DFT results

Task: estimate the DFT-r2SCAN result for Ba15CdO24Pt8 (space group Pm).
Answer: total spin moment 0.00 μB per formula unit

Q: What does DFT-r2SCAN give for O2Pd (space group P42/mnm)?
A: The magnetic moment is 0.14 μB/formula unit.

Task: estimate the mBEEF result for Sc3Co2Ni (space group P4/mmm).
Answer: net magnetic moment 0.90 μB/formula unit

Task: estimate the MVS result for Pt4Se10V (space group C2/m) (remark: another spin order may be lower).
Answer: total spin moment 1.47 μB/formula unit

Task: estimate the r2SCAN+rVV10 result for AsBeMn (space group Pnma).
Answer: net magnetic moment per formula unit 0.00 μB

Task: estimate the optB86b-vdW+SOC result for Ba2NiPtSb2 (space group P-6m2).
Answer: magnetic moment per formula unit 0.22 μB

Task: estimate the DFT-r2SCAN result for FeGe6W2 (space group Immm).
Answer: total spin moment per formula unit 0.00 μB

Q: What does DFT-r2SCAN give for Au2CeIn4 (space group Pnma)?
A: The magnetic moment per formula unit is 0.54 μB.

Task: estimate the r2SCAN+U result for Bi4O11V2 (space group P21/c).
Answer: magnetic moment per formula unit 0.00 μB

Q: What does GAM give for Sc4V3FeO12 (space group P-1) (remark: another spin order may be lower)?
A: The total magnetic moment is 9.99 μB/formula unit.

Task: estimate the DFT-r2SCAN result for LiMgN (space group Pnma).
Answer: total magnetic moment 0.00 μB per formula unit

Task: estimate the DFT-r2SCAN result for LaCoC2H (space group Amm2).
Answer: total magnetic moment per formula unit 0.00 μB